Computed values

Na₂SO₄·H₂O (space group P1, No. 1) by DFT (PBEsol) -> total spin moment 0.00 μB/formula unit
CoSc₂ (space group I4/mcm, No. 140) by LAK (remark: in its own antiferromagnetic order) -> total magnetic moment per formula unit 0.00 Bohr magnetons
Fe₂In₄O₉ (space group Pbam, No. 55) by r2SCAN meta-GGA -> magnetic moment 0.00 μB per formula unit
F₆Ga₂Mn (space group C2/c, No. 15) by r²SCAN+U -> total spin moment per formula unit 0.00 μB
Sr3NiTa2O9 (space group P-3m1) by r²SCAN+U -> total spin moment 0.00 μB/formula unit
Y3CoRh (space group P21/m) by r2SCAN meta-GGA -> total magnetic moment per formula unit 0.00 μB
Lu2ZrWRu4 (space group R-3m) by r2SCAN meta-GGA -> total magnetic moment per formula unit 0.00 μB
Al₄Fe₇Ga (space group P3̄m1, No. 164) by DFT (PBEsol) -> total magnetic moment 12.59 μB per formula unit
Y3O3TeCl (space group P4mm) by r²SCAN+rVV10 (remark: the magnetic order is undecided) -> magnetic moment 0.01 μB/formula unit
Sc4HfTiIn6 (space group I4/mmm) by optB86b-vdW -> total spin moment 0.00 μB per formula unit
BeLi₂Pd₂ (space group R3̄m, No. 166) by r2SCAN meta-GGA -> total magnetic moment per formula unit 0.00 Bohr magnetons
Pt₂Se (space group P4/nmm, No. 129) by r²SCAN+rVV10 -> net moment per formula unit 0.00 μB
TeTi (space group P6₃/mmc, No. 194) by r2SCAN meta-GGA -> magnetic moment per formula unit 0.00 μB
Cl₇SSb (space group P1̄, No. 2) by r²SCAN+D4 -> total magnetic moment 0.00 μB/formula unit
Bi₁₅Gd₁₆O₄₈Sb (space group R3, No. 146) by r2SCAN meta-GGA (remark: the magnetic order is undecided) -> net magnetic moment 0.00 μB per formula unit
CaPd₂Pt₃ (space group P6/mmm, No. 191) by r2SCAN meta-GGA -> total magnetic moment per formula unit 0.00 Bohr magnetons
CaTiAsBr (space group Pmm2) by DFT (PBEsol) (remark: another spin order may be lower) -> total magnetic moment 1.74 μB per formula unit
Cs₂N₄Sn₂W (space group R3̄, No. 148) by r²SCAN+rVV10 -> total spin moment 0.00 μB/formula unit
Ge₂Hf₄N₃ (space group P3̄m1, No. 164) by r2SCAN meta-GGA -> total magnetic moment per formula unit 0.00 μB
Ga12Sn5SiO30 (space group Amm2) by r²SCANh -> net magnetic moment 0.00 μB per formula unit
LiO₄SbZn (space group Imma, No. 74) by r²SCAN+rVV10 -> magnetic moment 0.00 μB per formula unit
DySiTi (space group P4/nmm, No. 129) by r2SCAN meta-GGA -> magnetic moment 6.12 μB per formula unit
CuPd3O4 (space group Cmmm) by r²SCAN+rVV10 -> net magnetic moment 0.00 μB/formula unit
O₆RuSnSr₂ (space group P4/mcc, No. 124) by HSE06 hybrid DFT (remark: another spin order may be lower) -> total magnetic moment per formula unit 2.0 Bohr magnetons
Li₈NbO₆ (space group P1̄, No. 2) by r2SCAN meta-GGA -> net magnetic moment 0.00 μB/formula unit
Ga₄Mn (space group Im3̄m, No. 229) by HISS -> total magnetic moment per formula unit 0.00 μB
F₂Ti (space group P6₃/mmc, No. 194) by optB86b-vdW -> magnetic moment 0.00 μB per formula unit
Y3Co2Ga (space group P4/mmm) by HSE06 hybrid DFT (remark: other calculations of this phase find no net moment) -> magnetic moment per formula unit 1.50 μB
HfLiSe₂ (space group P3̄m1, No. 164) by r²SCAN+rVV10 -> total magnetic moment 0.00 μB/formula unit
Sr3Cr2O8 (space group R-3m) by RPBE -> magnetic moment 2.00 μB per formula unit
Ti4Cd5N3 (space group P-3m1) by r2SCAN meta-GGA -> total spin moment 0.00 μB/formula unit
GdMg₂N₂ (space group P3̄m1, No. 164) by r2SCAN meta-GGA -> magnetic moment per formula unit 7.74 μB